Calculated properties

Crystal & Space group & Functional & Remark & Result \\
\hline
Zr3N & P-31c & vdW-DF3-opt1 & - & unit cell volume (16 atoms) 286.7 Å³ \\
Nb8Se3S & I4mm & GFN1-xTB (tight binding) & doubtful: it relaxed to a cell whose proportions differ from the given one's by over 8% & unit cell volume 415.0 Å³; number of atoms in the cell 24; volume per atom 17.29 Å³ \\